Computed values

r²SCAN predicts that PtBr2 (Pnnm) has a calculated bandgap of 1.37 eV.
AM05 predicts that hexagonal Cu₂Si (P6̄2m, No. 189) (constrained to the Pd₂Si lattice) has a calculated bandgap of 0.00 eV.
r²SCAN gives tetragonal Zr₄ZnGa (P4/mcc, No. 124) a calculated bandgap of 0.00 eV.
HSE06 predicts that Cs2Tl2Se3 (C2/m) has a calculated bandgap of 0.61 eV.
r²SCAN gives hexagonal Zr₆OsSb₂ (P6̄2m, No. 189) a calculated bandgap of 0.00 eV.
HSE06 predicts that monoclinic Na₂ZnTiO₄ (Pc, No. 7) has a calculated bandgap of 5.24 eV.
TASK predicts that tetragonal Mg₃BeAs₂O (P4/mmm, No. 123) has a calculated bandgap of 0.80 eV.
HSE06 predicts that rhombohedral Cs₄BeP₂ (R3̄m, No. 166) has a calculated bandgap of 1.67 eV.
HSE06 gives tetragonal Bi₃O₂S₂I (I4mm, No. 107) a calculated bandgap of 1.31 eV.
HSE06 gives As2TeSe2 (C2/m) a calculated bandgap of 1.00 eV. Experiment gives As2TeSe2 (amorphous) an optical gap of 1.0 eV (298 K, photon energy where absorption coefficient is about 8 cm-1, optical transmission).
HSE06 predicts that a 2D form of B₂NSb has a calculated bandgap of 0.90 eV.
DD-r2SCANH with spin-orbit coupling predicts that triclinic Ag₂CuAsO₄ (P1, No. 1) has a calculated bandgap of 1.38 eV.